γ-CuTi-type AgZr, (110) face, film 9.7 angstroms in thickness by LDA -> WF 4.43 eV
BaNi2As2 (P4/mmm), (111) surface by r²SCAN -> WF 3.56 eV
SSeTi, atomically thin sheet, -1.2% in-plane uniaxial strain perpendicular to the shortest lattice vector by PBEsol (remark: doubtful) -> WF 5.48 eV
CuO2Sn (P4mm), atomically thin sheet, 4 layers thick by r2SCAN+D3(BJ)-ATM (remark: doubtful) -> WF 5.44 eV